With HSE, we obtain for Cu2FeAlO4 (P-3m1) (remark: doubtful: the run may have ended in a false, metastable or unconverged electronic or spin state) a calculated band gap of 2.54 eV.
Calculations on Cr2MoSe4Te2 (P3m1) (external pressure of 3 GPa) with HSEsol (remark: not the ground state; doubtful) yield a calculated band gap of 0.00 eV.
With HSE03, we obtain for a sheet of Ge2SSe3 a calculated band gap of 0.42 eV.
Calculations on Ag6BiSbO8 (R3) with revTPSS yield a calculated band gap of 0.00 eV.